[r2SCAN + SOC] Sr₃Ca₃As₄P₂ (space group P6̄2m) (remark: The undoped crystal's own electrons and holes change the coefficient by 10 μV/K or more up to 10¹⁹ per cm³ at 600 K and up to 10²⁰ at 900 K, and the second set's often at heavier doping and lower temperature too. Those values, of which some even have their sign reversed, hang on the gap, and on giving electrons and holes the same relaxation time. r2SCAN usually makes a gap too narrow. HSE06 gives these bands a gap of 0.65 eV): thermopower of the undoped material at 300 K assuming DOS-proportional scattering = -252 uV/K, thermopower of the undoped material at 600 K assuming DOS-proportional scattering = -151 uV/K, thermopower of the undoped material at 900 K assuming DOS-proportional scattering = -117 uV/K
[r2SCAN+D4] LaIBr (space group R3m): E_form = -1.9 eV atom⁻¹
[MACE-MPA-0 (machine-learned potential)] WPd₇ (space group I4/mmm): mean atomic volume = 15 Å^3/atom
[r2SCAN+U+rVV10] Ag₅CuBr₈ (space group I4̄): net magnetic moment μ = 0.1 μB/atom
[r2SCAN] Mo2W2PdPt7 (space group Pmm2): longest Pt–neighbour distance in the first coordination sphere = 2.824 Å
[r2SCAN] BaSrMgP2 (space group Cmc21): theoretical band-gap energy = 1.4 eV
[r2SCAN+rVV10 with HSE06 band edges] ordered W₀.₈₇₅Mo₀.₁₂₅Se₂ (space group P6̄m2), substitutional Fe on the W site (Fe_W), 3k site at (0.83, 0.17, 0.5): (1+/0) donor level above the valence band = 0.21 eV, (1+/0) donor level below the conduction band = 1.27 eV, (0/1−) acceptor level above the valence band = 0.88 eV, (0/1−) acceptor level below the conduction band = 0.60 eV, (1−/2−) double acceptor level above the valence band = 1.21 eV, (1−/2−) double acceptor level below the conduction band = 0.27 eV
[r2SCAN with HSE06 band edges] Mg3BN3 (space group P4/mmm), N on B's site (remark: further charges may be stable): (0/2−) transition level above the valence band = 1.09 eV, (0/2−) transition level below the conduction band = 0.17 eV
[r2SCAN] Mg₁₆CdAl₁₂(100) (space group I4̄3m): vacuum work function = 4.0 eV
[r2SCAN+rVV10 with HSE06 band edges] Fm3̄m CaF₂(110)/Pnma NaMgF₃(001) heterojunction: band offset VBM(CaF₂) − VBM(NaMgF₃) = 1.25 eV, band offset CBM(CaF₂) − CBM(NaMgF₃) = 1.14 eV
[r2SCAN] LaRhSn₂(010) (space group Cmcm), terminated by Sn over La: mean tensile surface stress (τ11 + τ22)/2 = 0.3 N/m
[r2SCAN] Nb₅Pt₄Zn (space group P4/mmm) (remark: metallic, and in good metals electrons carry most of the heat): ratio of bulk to shear moduli (K/G) = 1.95, longitudinal sound velocity = 5.29 km/s, vt = 2.92 km/s, average sound speed v_avg = 3.25 km/s, T_Debye = 384 K, κL,min = 0.97 W m-1 K-1
[r2SCAN+rVV10] Sc2SnTe (space group I41/amd): CIE L* = 72, a* (CIELAB colour) = 0.00, b* coordinate in CIELAB colour space = 0.00, chroma C* = 0.00
[r2SCAN] LaPd₃Zn₂ (space group P6/mmm): 5d orbital population per La atom (occupied states) = 2.1, barycentre of the filled part of the La 5d band referenced to the Fermi energy = -2.86 eV, 4f orbital population per La atom (occupied states) = 0.2, barycentre of the filled part of the La 4f band referenced to the Fermi energy = -2.09 eV, 4d orbital population per Pd atom (occupied states) = 9.4, barycentre of the filled part of the Pd 4d band referenced to the Fermi energy = -3.24 eV
[r2SCAN] Ti₃CrMn₄ (space group P4/mmm): site-projected magnetic moment of Cr = -2.89 μB
[r2SCAN] RhMn (space group R-3m) (remark: not the ground state; doubtful): lowest optical-branch frequency at the BZ center (negative for an imaginary mode) = 97.14 cm^-1
[r2SCAN+rVV10] C₁₅H₁₄BrN (space group Cc): electron m* (∥ b) = 18 m_0, electron m* at 4° relative to [101] = 19 m_0
[HSE12s] Cr₃MoRu₂ (space group R3̄m): theoretical band-gap energy = 0.0 eV
[HSE06 + SOC] Al₀.₅Ga₀.₅N/Al₀.₆₂₅Ga₀.₃₇₅N grown on AlN(0001): band offset CBM(Al₀.₆₂₅Ga₀.₃₇₅N) − CBM(Al₀.₅Ga₀.₅N) = 0.170 eV, theoretical Eg(Al₀.₅Ga₀.₅N) = 4.37 eV, theoretical Eg(Al₀.₆₂₅Ga₀.₃₇₅N) = 4.69 eV
[LDA] TiMo3S2Se6 (space group P3m1) (remark: doubtful: it includes the strain energy of another functional's geometry): E_form = -0.9 eV atom⁻¹
[r2SCAN+rVV10] I4/mmm KrF₂(101) on top of P6₃/mmc WSe₂(0001), coincidence cell 2: ideal work of separation (W_sep) = 0.235 J m⁻², smallest cross-interface atomic separation = 2.94 Å, interface dipole barrier = 0.849 eV
[r2SCAN + SOC] Ba₃Sb₂O (space group Pbam), conduction electrons (remark: The undoped crystal's own electrons and holes change the coefficient by 10 μV/K or more up to 10¹⁸ per cm³ at 600 K and up to 10¹⁹ at 900 K, and the second set's often at heavier doping and lower temperature too. Those values hang on the gap, and on giving electrons and holes the same relaxation time. r2SCAN usually makes a gap too narrow. HSE06 gives these bands a gap of 0.90 eV): maximum PF/τ at 300 K = 11 ×10¹⁰ W/(m K² s), maximum PF/τ at 600 K = 23 ×10¹⁰ W/(m K² s), maximum PF/τ at 900 K = 29 ×10¹⁰ W/(m K² s)
[HSE06] Cu3Au-type Pt₃Sn, ε_biax = -1% in the (001) plane (remark: without LO-TO splitting): highest Γ-point phonon frequency = 181 cm^-1
[r2SCAN+rVV10] CrO₃ (space group Ama2), self-trapped hole polaron: trapping energy = 0.24 eV, energy level above the valence band maximum = 1.05 eV, lattice deformation energy = 0.81 eV, activation energy for hopping = 0.19 eV
[r2SCAN with HSE06 band edges] Li₂HfO₃ (space group C2/c), Hf vacancy defect (Vac_Hf): unpaired-spin count for q = +4 = 2, unpaired-spin count for q = +3 = 1, unpaired-spin count for q = +2 = 0.00, unpaired-spin count for q = +1 = 1, unpaired-spin count for q = 0 = 0.00, unpaired-spin count for q = -3 = 1
[an estimate of Ce³⁺'s light (r2SCAN+U ΔSCF and a learned potential's force constants, scaled to measurement)] Na11La3H8O6 (space group Cmmm), site: La1: est. Ce(III) 5d-to-4f transition energy in emission = 2.04 eV
[r2SCAN+U] SrCo(SeO4)2 (space group R-3), at 300 K: lattice thermal conductivity along the a axis = 1.5 W m-1 K-1, b-axis lattice thermal conductivity = 1.5 W m-1 K-1, κ_lat (c axis) = 1.3 W m-1 K-1
[CHGNet 0.3.0+D3(BJ) (machine-learned potential)] N (space group P6₃/mmc): mean atomic volume = 21 Å^3/atom
[r2SCAN] LiNbAs₂O₆ (space group C2): CBM effective mass = 4.20 m_0
[PBEsol+DMFT] RuAl₇ (space group P4/mmm): largest paramagnetic-state d-shell local moment at long times = 0.078 μB, maximum instantaneous local moment of a d shell = 1.397 μB, effective mass enhancement = 1.040
[HSE06 + SOC] Zn₂TiF₈ (space group C2/m), conduction electrons (remark: The electrons are so heavy that they may hop rather than move in bands, which the calculation assumes): maximum PF/τ at 300 K = 5.6 ×10¹⁰ W/(m K² s), maximum PF/τ at 600 K = 6.6 ×10¹⁰ W/(m K² s), maximum PF/τ at 900 K = 5.5 ×10¹⁰ W/(m K² s)
[r2SCAN+rVV10] BSe (space group R3̄m): K0 = 51 GPa